* nickel(II) selenite (Pnma, no. 62): BEEF-vdW (remark: not the ground state) total magnetic moment per formula unit 2.0 μ_B
* Ti4Ir2N3 (R-3m): r2SCAN total magnetic moment per formula unit 0.00 μ_B
* ScTi2NiO6 (R3, no. 146): PBEsol (remark: another spin order may be lower) total magnetic moment per formula unit 1.0 μ_B
* Hf2Au (I4/mmm): r2SCAN total magnetic moment per formula unit 0.00 μ_B
* CeCuCd (P-62m, no. 189): r2SCAN (remark: doubtful) total magnetic moment per formula unit 0.98 μ_B
* TiTa2Mn3 (P4/mmm, no. 123): r2SCAN total magnetic moment per formula unit 0.52 μ_B
* L12 FePd3 (Pm-3m, no. 221): PBEsol total magnetic moment per formula unit 4.33 μ_B
* SrHg2 (P6/mmm): r2SCAN+rVV10 total magnetic moment per formula unit 0.00 μ_B
* NaNO3 (R-3): r2SCAN+rVV10 total magnetic moment per formula unit 0.00 μ_B
* V2MnRh9 (P4/mmm): r2SCAN total magnetic moment per formula unit 0.00 μ_B
* SrRu2S5 (Pca21, no. 29): r2SCAN total magnetic moment per formula unit 0.00 μ_B
* Fe2BiNbO6 (R3, no. 146): r2SCAN+rVV10 (remark: another spin order may be lower) total magnetic moment per formula unit 8.0 μ_B
* C15H13MnNO5 (P-1, no. 2): r2SCAN+rVV10 total magnetic moment per formula unit 0.00 μ_B
* zinc-blende ZnTe: r2SCAN+rVV10 total magnetic moment per formula unit 0.00 μ_B
* Hf3V2Si3C (P63/mcm, no. 193): r2SCAN+rVV10 (remark: the magnetic order is undecided) total magnetic moment per formula unit 0.00 μ_B
* CrRuGa (P3m1, no. 156): MS2 (remark: another spin order may be lower) total magnetic moment per formula unit 2.57 μ_B